Compound; Symmetry; System; Functional; Result
yttrium scandium aluminum sulfide YSc2AlS6; R3; at T = 600 K; DFT (r2SCAN); "lattice thermal conductivity (κ_l) along [100] 1.8 W/m-K; κ_L along b 1.8 W/m-K; κ_L along c 2.0 W/m-K"
calcium chromium nitride Ca3CrN3; Cmcm; at T = 600 K; DFT (r2SCAN); "lattice component of thermal conductivity (κ_l) 4.2 W/m-K; k_L (no isotope scattering) 4.3 W/m-K; phonon thermal conductivity κ_ph in grains of size 100 nm 3.2 W/m-K; phonon thermal diffusivity 1.7 mm²/s; heat capacity at constant volume (C_v) 2.53 MJ/(m³ K); heat-capacity-weighted phonon–phonon linewidth in per cent of frequency 3.4"